DFT results

r2SCAN+U predicts that KNbO6W (space group #46) has a volume of the conventional unit cell (Z = 4) of 568.4 Å³.
DFT-PBEsol gives Sr3HfZrO7 (space group I4mm) a volume of the conventional unit cell of 350.9 Å³, a number of atoms in the cell of 24 and a volume per atom of 14.62 Å³.
PET-OMAD-S (machine-learned potential) predicts that NaLiZnTe2 (space group I-4m2) has a volume of the conventional unit cell (10 atoms) of 257.0 Å³.
DFT (r2SCAN) gives SrSc8As4Se6 (space group P2/m) a volume of the conventional unit cell of 435.9 Å³, a number of formula units Z of 1 and a volume per atom of 22.94 Å³.
r2SCAN+rVV10 predicts that La3MnS6 (space group Cmc21) has a volume of the conventional unit cell of 1037 Å³, a number of formula units Z of 4 and a volume per atom of 25.92 Å³.
DFT (r2SCAN) predicts that Ge3MoSiW (space group #8) has a volume of the conventional unit cell of 175.5 Å³ and a number of formula units Z of 2.
MACE-MPA-0 (machine-learned potential) predicts that GeS3Sr (space group #155) has a volume of the conventional unit cell (hexagonal axes) of 724.6 Å³ and a number of atoms in the cell of 30.
HSE06+D3 predicts that Zn2H3(BF4) (space group C2) has a volume of the conventional unit cell of 248.0 Å³, a number of formula units Z of 2 and a volume per atom of 12.40 Å³.
DFT-PBEsol predicts that Sc3VRu4 (space group R-3m) has a volume of the conventional unit cell (hexagonal axes, 24 atoms) of 363.0 Å³ and a volume per atom of 15.13 Å³.
hybrid DFT (HSE06) gives OS2Sr3 (space group #164) a volume of the conventional unit cell of 142.5 Å³, a number of atoms in the cell of 6 and a volume per atom of 23.75 Å³.
GFN1-xTB (tight binding) predicts that SnSi3 (space group R3m) has a volume of the conventional unit cell (hexagonal axes) of 289.5 Å³ and a number of formula units Z of 3.
GFN1-xTB (tight binding) gives GaP a volume of the conventional unit cell of 180.2 Å³ and a number of formula units Z of 4.
DFT-PBE gives elpasolite Cs2LiYCl6 (space group Fm-3m) a volume of the conventional unit cell (Z = 4) of 1195 Å³.
DFT (r2SCAN) predicts that BaF4ORu (space group #57) has a volume of the conventional unit cell of 395.4 Å³, a number of atoms in the cell of 28 and a volume per atom of 14.12 Å³.
DFT-PBEsol gives HfO4Si (space group #216) a volume of the conventional unit cell (24 atoms) of 551.4 Å³.
r2SCAN+rVV10 predicts that NbS8Ta3 (space group #166) has a volume of the conventional unit cell (hexagonal axes) of 717.5 Å³, a number of formula units Z of 3 and a volume per atom of 19.93 Å³.
DFT (r2SCAN) gives F8K3Rb3Zn (space group #166) a volume of the conventional unit cell (hexagonal axes, 45 atoms) of 913.5 Å³.
r2SCAN+rVV10 gives F2Rb2S2Zr (space group #12) a volume of the conventional unit cell (Z = 2) of 321.2 Å³ and a volume per atom of 22.94 Å³.
r2SCAN+rVV10 predicts that Au (space group #166) has a volume of the conventional unit cell (hexagonal axes) of 1587 Å³ and a number of atoms in the cell of 87.
PET-MAD-S 1.6 (machine-learned potential) gives BiCuOS (space group #129) a volume of the conventional unit cell of 128.8 Å³ and a number of atoms in the cell of 8.
DFT-PBEsol predicts that Sc2GaN3 (space group P-3m1) has a volume of the conventional unit cell of 63.34 Å³, a number of atoms in the cell of 6 and a volume per atom of 10.56 Å³.
DFT (r2SCAN) gives Co3FeLa2Si4 (space group #115) a volume of the conventional unit cell (10 atoms) of 164.0 Å³ and a volume per atom of 16.40 Å³.
hybrid DFT (HSE06) predicts that B3Nb2 (space group #44) has a volume of the conventional unit cell (10 atoms) of 105.8 Å³ and a volume per atom of 10.58 Å³.
DFT (r2SCAN) gives CdTe6Zn5 (space group #157) a volume of the conventional unit cell of 355.3 Å³ and a number of atoms in the cell of 12.
DFT (r2SCAN) gives sulvanite Cu3NbS4 (space group P-43m) a volume of the conventional unit cell (Z = 1) of 165.3 Å³.
hybrid DFT (HSE06) predicts that AgO2Pd (space group #47) has a volume of the conventional unit cell (Z = 1) of 54.32 Å³ and a volume per atom of 13.58 Å³.
PET-OMat-S (machine-learned potential) predicts that CoNiPtTa (space group #216) has a volume of the conventional unit cell of 216.5 Å³ and a number of atoms in the cell of 16.
r2SCAN+rVV10 predicts that KLaPt4 (space group R-3m) has a volume of the conventional unit cell (hexagonal axes) of 706.7 Å³, a number of formula units Z of 6 and a volume per atom of 19.63 Å³.
DFT (r2SCAN) predicts that In4LaS12Y3 (space group #6) has a volume of the conventional unit cell (20 atoms) of 449.4 Å³.
DFT (r2SCAN) predicts that BiCl3 (space group #176) has a volume of the conventional unit cell of 213.8 Å³, a number of atoms in the cell of 8 and a volume per atom of 26.73 Å³.
GFN1-xTB (tight binding) gives Ga2InN3 (space group #156) a volume of the conventional unit cell of 85.41 Å³ and a number of atoms in the cell of 6.
DFT (LDA) gives HgZnSn2Sb4 (space group I-4) a volume of the conventional unit cell of 506.1 Å³ and a number of formula units Z of 2.